First-principles data

Crystal, Space group, Method, Cell volume (Z = 1) [Å³]
TlSmGeBr6, P312, r²SCAN+rVV10, 317.0